First-principles data

SrC6 in R-3m | vdW-DF3-opt1 | cell volume V (hexagonal axes): 237.9 Å³ | number of formula units Z: 3